First-principles data

Task: estimate the r2SCAN meta-GGA result for the (0001) surface of GeS (space group P63mc).
Answer: surface energy 0.02 J/m2

Task: estimate the r2SCAN meta-GGA result for Hf6CO (0001) (space group #163).
Answer: surface energy 1.95 J/m2

Task: estimate the r2SCAN+rVV10 result for AgCuGa2Te2Se2 (1 1 0) (space group #5).
Answer: surface energy 0.44 J/m2

Task: estimate the r2SCAN meta-GGA result for SrAg2Sn2 (1 0 1) (space group #139) (top layer a half-occupied layer of Sr, then Ag).
Answer: surface energy 0.72 J/m2

Q: What does SCAN give for the (110) surface of Ga2PBi (space group I-42d) (10.4 Å film) (remark: doubtful: it includes the strain energy of another functional's geometry)?
A: The surface energy is 0.61 J/m2.

Task: estimate the PET-OMAD-S (machine-learned potential) result for KAuC2 (1 1 0) (space group #123) (film 12.0 angstroms in thickness).
Answer: surface energy 0.13 J/m2

Q: What does r2SCAN+U+rVV10 give for In2Cr3F8 (0 0 1) (space group #2) (top layer In, then F)?
A: The surface energy is 0.13 J/m2.

Q: What does r2SCAN meta-GGA give for V6Mo (40-41) (space group #148)?
A: The surface energy is 2.93 J/m2.

Q: What does r2SCAN meta-GGA give for Nb3AlC (1 3 0) (space group #63) (top layer Al, then 3 Nb)?
A: The surface energy is 2.27 J/m2.

Task: estimate the r2SCAN+rVV10 result for Rb4K4Hg3CdTe4 (1 0 2) (space group #99).
Answer: surface energy 0.36 J/m2

Q: What does r2SCAN+rVV10 give for MgBe4Se5 (1 0 2) (space group #4)?
A: The surface energy is 0.60 J/m2.

Q: What does r2SCAN meta-GGA give for the (110) surface of Ag2NiO3 (space group Cm) (no spin)?
A: The surface energy is 0.83 J/m2.

Task: estimate the DFT (PBEsol) result for Mg8Bi (1 1 0) (space group #139) (film 13.7 angstroms in thickness).
Answer: surface energy 0.78 J/m2

Task: estimate the r2SCAN+rVV10 result for Sr(OH)2 (2 0 1) (space group #62).
Answer: surface energy 0.45 J/m2

Task: estimate the HSE06 hybrid DFT result for AgS2 (0 0 1) (space group #205) (film 15.3 angstroms in thickness) (remark: doubtful: it includes the strain energy of another functional's geometry).
Answer: surface energy 0.21 J/m2

Q: What does BLYP give for the (110) surface of YCrO4 (space group I41/amd) (7.5 Å film) (remark: doubtful: it includes the strain energy of another functional's geometry)?
A: The surface energy is 0.59 J/m2.

Task: estimate the r2SCAN+rVV10 result for the (110) surface of BeIn2GeN4 (space group I-4).
Answer: surface energy 2.22 J/m2

Task: estimate the r2SCAN meta-GGA result for AuZnAl (1 1 1) (space group #70).
Answer: surface energy 1.03 J/m2

Task: estimate the SevenNet-l3i5 (machine-learned potential) result for SrAu2SnS4 (1 0 0) (space group #23) (film 16.2 angstroms in thickness).
Answer: surface energy 0.24 J/m2

Q: What does r2SCAN meta-GGA give for the (100) surface of BaLaCuO2(BO3) (space group P4bm) (ending in half a plane of O over O)?
A: The surface energy is 1.05 J/m2.

Q: What does r2SCAN meta-GGA give for SrIr2O4 (0 0 1) (space group #11)?
A: The surface energy is 1.06 J/m2.

Q: What does r2SCAN meta-GGA give for stannite-type CuZn2InSe4 (0 0 1)?
A: The surface energy is 0.55 J/m2.

Task: estimate the r2SCAN meta-GGA result for the (111) surface of SrIr2B2 (space group Fddd).
Answer: surface energy 1.30 J/m2

Q: What does r2SCAN meta-GGA give for Ba2Hf2Ta13O32 (0001) (space group #148)?
A: The surface energy is 1.19 J/m2.

Q: What does r2SCAN meta-GGA give for W2MoVO8 (0 1 0) (space group #35) (film 6.8 angstroms in thickness)?
A: The surface energy is 1.11 J/m2.

Task: estimate the r2SCAN meta-GGA result for Ag2Mg2SeO6 (0 1 0) (space group #12) (top layer AgMg, then 2 O).
Answer: surface energy 0.97 J/m2

Q: What does vdW-DF3-opt1 give for the (110) surface of MgScRhPd (space group F-43m) (8.9 Å film) (remark: doubtful: it includes the strain energy of another functional's geometry)?
A: The surface energy is 1.58 J/m2.

Task: estimate the r2SCAN+rVV10 result for the (001) surface of KCa4Co8GaGe7 (space group I4mm).
Answer: surface energy 0.26 J/m2

Task: estimate the r2SCAN meta-GGA result for Cu2HgO4 (0 0 1) (space group #141) (top layer a half-occupied layer of Hg, then 2 O).
Answer: surface energy 0.70 J/m2

Task: estimate the r2SCAN meta-GGA result for KIr2O6 (0001) (space group #162).
Answer: surface energy 0.32 J/m2

Task: estimate the r2SCAN meta-GGA result for DyPt8P2 (1 1 1) (space group #12).
Answer: surface energy 1.51 J/m2

Q: What does r2SCAN meta-GGA give for FeCr2Te4 (4 0 -1) (space group #12)?
A: The surface energy is 0.37 J/m2.